{"formula": "Hf7N16Sr8V", "sg": "C2/m", "xc": "DFT-PBEsol", "net spin moment [μ_B/atom]": 0.00}
{"formula": "ZnInGaTe2Se2", "sg": "P1", "xc": "r2SCAN+rVV10", "formation energy [eV/atom]": -0.59}
{"formula": "InGa2I3", "sg": "I4/mmm", "xc": "r2SCAN+rVV10", "Ga–I nearest-neighbor distance [Å]": 3.17, "In–I nearest-neighbor distance [Å]": 3.32}
{"formula": "As3AuCa2Zn2", "sg": "P6_3/mmc", "xc": "DFT-r2SCAN", "ε_2^inter(3 eV)": 16, "ε_2^inter(5 eV)": 8.5}
{"formula": "Zn2STe", "sg": "P-4m2", "case": "-1.6% uniaxial strain along [001]", "xc": "DFT-HSE06", "calculated minimum direct band gap [eV]": 1.957}
{"formula": "GeNV3", "sg": "Cmcm", "xc": "DFT-r2SCAN", "density of states at the Fermi level [per eV per atom]": 0.73}
{"formula": "AsSbSn2", "sg": "R3m", "xc": "r2SCAN+rVV10", "orbital-resolved DOS at E_F for Sn 5s (eV⁻¹ per Sn atom)": 0.095, "orbital-resolved DOS at E_F for Sn 5p (eV⁻¹ per Sn atom)": 0.22, "orbital-resolved DOS at E_F for Sb 5s (eV⁻¹ per Sb atom)": 0.016, "orbital-resolved DOS at E_F for Sb 5p (eV⁻¹ per Sb atom)": 0.58, "orbital-resolved DOS at E_F for As 4s (eV⁻¹ per As atom)": 0.035, "orbital-resolved DOS at E_F for As 4p (eV⁻¹ per As atom)": 0.30}
{"formula": "Ni2Si/Si(110), with interfacial Mg", "xc": "r2SCAN with HSE06 band edges", "remark": "this method failed its lab check", "φ_Bn [eV]": 0.44, "φ_Bp [eV]": 0.68}
{"formula": "Fe2Ni3Pd3", "sg": "Pmmm", "case": "-1% (001) biaxial strain", "xc": "DFT-HSE06", "calculated band-gap energy [eV]": 0.00}
{"formula": "1L MoSSe (S side down) on a NbN(100) electrode", "xc": "r2SCAN+rVV10 with HSE06 band edges", "remark": "this method failed a lab check: a barrier's change between two contacts, against spectra", "φ_Bn [eV]": 0.349, "φ_Bp [eV]": 1.598}
{"formula": "non-crystalline Si31C60H9 (ρ = 2.423 g/cm³)", "xc": "r2SCAN+rVV10", "remark": "a learned potential made the glass", "Cahill–Pohl κ_min at 300 K [W/m-K]": 1.6, "high-T Cahill-Watson-Pohl minimum thermal conductivity [W/m-K]": 2.4, "P-wave velocity V_P [km s⁻¹]": 9.74, "shear-wave velocity V_S [km s⁻¹]": 5.76}
{"formula": "SnPo", "sg": "R3m", "xc": "r2SCAN+rVV10 shifted to the HSE06 gap", "index of refraction at 589 nm for light polarized perpendicular to the c-axis": 2.79, "RI at 589 nm (along c)": 3.25}
{"formula": "VRh2Ni", "sg": "P4/mmm", "xc": "DFT-PBEsol", "density of electronic states g(E) within roughly 0.2 eV on either side of the Fermi level [states/eV per atom]": 0.972, "average electron speed at the Fermi level [10⁵ m/s]": 2.657, "modulus of rigidity (Hill average) [GPa]": 136.6, "isotropic Young's modulus in the Voigt–Reuss–Hill (VRH) scheme [GPa]": 350.7, "C11 [GPa]": 402.6, "C12 [GPa]": 204.4}
{"formula": "CrHfSi", "sg": "Pnma", "xc": "DFT-r2SCAN", "modulus of rigidity [GPa]": 97, "elastic modulus (E) [GPa]": 235}
{"formula": "In3GaO6", "sg": "R-3", "case": "interstitial F", "xc": "the study of a defect (r2SCAN, against HSE06's band edges)", "mid-gap defect formation energy in the most favourable chemical-potential limit [eV]": 2.01, "energy to form the interstitial from its elemental reservoir at a mid-gap Fermi level [eV]": -0.83}
{"formula": "CuAlSeS", "sg": "I212121", "case": "(110) surface", "xc": "DFT-r2SCAN", "surface energy per unit area [J m⁻²]": 0.54}
{"formula": "GeNd2O5", "sg": "P2_1/c", "xc": "DFT-r2SCAN", "5d-projected electron count per Nd site in the occupied bands": 1.2, "band center ε_5d − E_VBM of occupied Nd states [eV]": -2.18, "4s-projected electron count per Ge site in the occupied bands": 0.6, "band center ε_4s − E_VBM of occupied Ge states [eV]": -6.48, "4p-projected electron count per Ge site in the occupied bands": 1.0, "band center ε_4p − E_VBM of occupied Ge states [eV]": -3.59}
{"formula": "HgLaRbS3", "sg": "Cmcm", "xc": "r2SCAN+rVV10 shifted to the HSE06 gap", "refractive index extrapolated to infinite wavelength": 2.27, "high-frequency dielectric constant": 5.16, "index of refraction at 589 nm": 2.40, "long-wavelength birefringence": 0.155, "Δn(589 nm)": 0.177, "Abbe no.": 11}
{"formula": "AsClTe", "sg": "P3m1", "xc": "r2SCAN+rVV10", "m_e* (∥ ab) [mₑ]": 0.17, "electron effective mass along c [mₑ]": 0.68}
{"formula": "SrAg2S2", "sg": "P-3m1", "xc": "DFT-r2SCAN", "energy above the ground-state hull [meV per atom]": 2, "atomisation energy per atom [eV/atom]": 3.75, "density [g/cm3]": 5.47}
{"formula": "Pt3ZnZr2", "sg": "P4mm", "xc": "DFT-r2SCAN", "real dielectric function ε_1(633 nm)": 14, "ε_2 at 633 nm": 15}
{"formula": "tetragonal BaTiO3", "sg": "P4mm", "case": "interstitial Cr", "xc": "r2SCAN with HSE06 band edges", "remark": "further charges may be stable; By its imaginary polar vibration the perfect crystal would distort at 0 K, and these numbers are for the undistorted form", "number of unpaired electrons per defect of charge +6": 0.00, "number of unpaired electrons per defect of charge +5": 1, "number of unpaired electrons per defect of charge +4": 2, "number of unpaired electrons per defect of charge +3": 3, "number of unpaired electrons per defect of charge +2": 4}
{"formula": "MgRu2Sn2", "sg": "P4/mbm", "xc": "DFT-r2SCAN", "lightness (L*)": 74, "a* value": -1, "b* value": 10, "CIE 1976 a,b chroma": 10}
{"formula": "Ca4Mn2O7", "sg": "Cmce", "xc": "r2SCAN+U", "rms displacement of Ca along the a axis at 298 K [Å]": 0.069, "root mean square displacement (RMSD) of Ca along the crystallographic b axis at 298 K [Å]": 0.104, "rms displacement of Ca along c at 298 K [Å]": 0.086, "rms displacement of Mn along the a axis at 298 K [Å]": 0.061, "root mean square displacement (RMSD) of Mn along the crystallographic b axis at 298 K [Å]": 0.064, "rms displacement of Mn along c at 298 K [Å]": 0.065}
{"formula": "TiAlN2(001) [rock salt (100)] on top of LiGa(100)", "xc": "r2SCAN+rVV10", "work of separation per unit area [J m⁻²]": 1.52, "minimum distance across the interface d_min [Å]": 1.99, "contact potential difference Φ(film) − Φ(substrate) [eV]": -2.15}
{"formula": "B4Br5La4", "sg": "C2/m", "xc": "r2SCAN+rVV10", "wavelength at the reflectance minimum [nm]": 430, "reflectance at the dip minimum [%]": 16}
{"formula": "AsCaMg2N", "sg": "P4/mmm", "xc": "N12-SX", "calculated band-gap energy [eV]": 0.66}
{"formula": "Sr4GeI4", "sg": "C2/m", "xc": "r2SCAN+rVV10", "bulk modulus K [GPa]": 18}
{"formula": "HfPtNi2Al4", "sg": "R3m", "xc": "SevenNet-0 (machine-learned potential)", "formation energy [eV/atom]": -0.66}
{"formula": "Hf2Nb2Ru", "sg": "I4/mmm", "xc": "DFT-r2SCAN", "absolute value of eQV_zz/h at the niobium nucleus [MHz]": 34.3, "highest NQR transition frequency for Nb [MHz]": 5.72, "electric field gradient V_zz at Ru [×10²¹ V/m²]": -4.71, "(V_xx − V_yy)/V_zz at the Ru site": 0.00, "absolute value of eQV_zz/h at the ruthenium nucleus [MHz]": 52.4, "highest NQR transition frequency for Ru [MHz]": 15.7}
{"formula": "Mg2TiIr5B2", "sg": "P4/mbm", "case": "neutral Ir vacancy, site 8j at 0.07 0.22 0.5, Ir-rich", "xc": "DFT-r2SCAN", "formation energy before relaxation [eV]": 2.83, "change in net magnetisation [Bohr magnetons]": 0.0}
{"formula": "Ti3S5Se", "sg": "Cm", "case": "on the lattice of Ge3S5Se", "xc": "rVV10", "lowest zone-center optical phonon frequency (negative if imaginary) [1/cm]": 25.59}